First-principles data

r2SCAN predicts that RuTiBaO6 (P-31m) (at a pressure of 4.5 GPa) has a volumetric strain of -6.475 %.
PBEsol predicts that InNi2Ba2 (R-3m) (at a pressure of 2 GPa) has a volumetric strain of -9.423 %.
r2SCAN gives ZnMgSe2 (R3m) (at a pressure of 3 GPa) a volumetric strain of -4.677 %.
r2SCAN predicts that Ru4GeSi3 (R3) (at a pressure of 2 GPa) has a volumetric strain of -0.917 %.
PBEsol gives GaNi2Fe (P4/mmm) (at a pressure of 5 GPa) a volumetric strain of -2.384 %.